Simulation summary

Q: What does r2SCAN meta-GGA give for tetragonal Ru₅Sc₂Si₂V (P4/mbm)?
A: The colour CIELAB (L*) is 79, the colour CIELAB (a*) is 1, the colour CIELAB (b*) is 0.00 and the colour CIELAB (C*) is 1.

Q: What does r2SCAN meta-GGA give for PdAgAl2 (Fm-3m)?
A: The colour CIELAB (L*) is 80, the colour CIELAB (a*) is -2, the colour CIELAB (b*) is 0.00 and the colour CIELAB (C*) is 2.

Task: estimate the r2SCAN meta-GGA result for monoclinic Ag₃Se₆SnY₂ (C2/m).
Answer: colour CIELAB (L*) 62, colour CIELAB (a*) 0.00, colour CIELAB (b*) -5 and colour CIELAB (C*) 5

Task: estimate the r2SCAN+rVV10 result for cubic BiInMg (F4̄3m).
Answer: colour CIELAB (L*) 92, colour CIELAB (a*) -1, colour CIELAB (b*) 2 and colour CIELAB (C*) 2

Task: estimate the r2SCAN meta-GGA result for Sr2Pb3 (P4/mbm).
Answer: colour CIELAB (L*) 79, colour CIELAB (a*) -2, colour CIELAB (b*) 8 and colour CIELAB (C*) 8

Task: estimate the r2SCAN meta-GGA result for tetragonal CoFe₆Si (P4/mmm).
Answer: colour CIELAB (L*) 80, colour CIELAB (a*) -2, colour CIELAB (b*) 3 and colour CIELAB (C*) 3

Q: What does r2SCAN meta-GGA give for orthorhombic CGe₂Nb₄ (Pbam)?
A: The colour CIELAB (L*) is 77, the colour CIELAB (a*) is 0.00, the colour CIELAB (b*) is 0.00 and the colour CIELAB (C*) is 0.00.

Q: What does r2SCAN meta-GGA give for tetragonal AuIn₂La₃ (P4/mmm)?
A: The colour CIELAB (L*) is 82, the colour CIELAB (a*) is 0.00, the colour CIELAB (b*) is 5 and the colour CIELAB (C*) is 5.

Task: estimate the r2SCAN meta-GGA result for Rh4Ir5 (I4/mmm).
Answer: colour CIELAB (L*) 91, colour CIELAB (a*) -1, colour CIELAB (b*) 1 and colour CIELAB (C*) 2

Q: What does r2SCAN meta-GGA give for tetragonal CuMg₂Sc₃ (P4/mmm)?
A: The colour CIELAB (L*) is 79, the colour CIELAB (a*) is 0.00, the colour CIELAB (b*) is 7 and the colour CIELAB (C*) is 7.

Task: estimate the r2SCAN meta-GGA result for orthorhombic Np.
Answer: colour CIELAB (L*) 84, colour CIELAB (a*) 0.00, colour CIELAB (b*) 2 and colour CIELAB (C*) 2

Task: estimate the r2SCAN meta-GGA result for epsilon′-FeH.
Answer: colour CIELAB (L*) 76, colour CIELAB (a*) 1, colour CIELAB (b*) -2 and colour CIELAB (C*) 2

Task: estimate the r2SCAN+rVV10 result for SrLa2As3 (P-3m1).
Answer: colour CIELAB (L*) 55, colour CIELAB (a*) 4, colour CIELAB (b*) -5 and colour CIELAB (C*) 7

Q: What does r2SCAN meta-GGA give for orthorhombic NbZn₂Zr₃ (Cmmm)?
A: The colour CIELAB (L*) is 79, the colour CIELAB (a*) is -2, the colour CIELAB (b*) is -1 and the colour CIELAB (C*) is 2.

Q: What does r2SCAN meta-GGA give for orthorhombic Ni₄Pd (Immm)?
A: The colour CIELAB (L*) is 87, the colour CIELAB (a*) is 0.00, the colour CIELAB (b*) is 2 and the colour CIELAB (C*) is 2.

Task: estimate the r2SCAN meta-GGA result for tetragonal AgFeZn₂ (P4/mmm).
Answer: colour CIELAB (L*) 84, colour CIELAB (a*) -6, colour CIELAB (b*) 9 and colour CIELAB (C*) 10

Task: estimate the r2SCAN+rVV10 result for rhombohedral GeS₃Te₄Y₈ (R3̄m).
Answer: colour CIELAB (L*) 64, colour CIELAB (a*) 4, colour CIELAB (b*) 7 and colour CIELAB (C*) 8

Q: What does r2SCAN+rVV10 give for cubic AgPd₄Te₈ (F4̄3m)?
A: The colour CIELAB (L*) is 77, the colour CIELAB (a*) is -2, the colour CIELAB (b*) is 0.00 and the colour CIELAB (C*) is 2.

Task: estimate the r2SCAN meta-GGA result for Sr2NiCu6Zn (C2/m).
Answer: colour CIELAB (L*) 82, colour CIELAB (a*) -1, colour CIELAB (b*) 0.00 and colour CIELAB (C*) 1

Q: What does r2SCAN meta-GGA give for BaZnIn3 (I4mm)?
A: The colour CIELAB (L*) is 80, the colour CIELAB (a*) is 2, the colour CIELAB (b*) is -5 and the colour CIELAB (C*) is 6.

Q: What does r2SCAN meta-GGA give for cubic CeIrO₆Ra₂ (Fm3̄m)?
A: The colour CIELAB (L*) is 45, the colour CIELAB (a*) is 2, the colour CIELAB (b*) is 3 and the colour CIELAB (C*) is 4.

Task: estimate the r2SCAN+rVV10 result for monoclinic Bi₃GePt₂ (Pm).
Answer: colour CIELAB (L*) 82, colour CIELAB (a*) 0.00, colour CIELAB (b*) -1 and colour CIELAB (C*) 1

Task: estimate the r2SCAN+rVV10 result for tetragonal La₄SnTe₃ (I4/mmm).
Answer: colour CIELAB (L*) 63, colour CIELAB (a*) 0.00, colour CIELAB (b*) 7 and colour CIELAB (C*) 7

Task: estimate the r2SCAN meta-GGA result for orthorhombic LaN₂Ti (Pmmn).
Answer: colour CIELAB (L*) 55, colour CIELAB (a*) 22, colour CIELAB (b*) 5 and colour CIELAB (C*) 23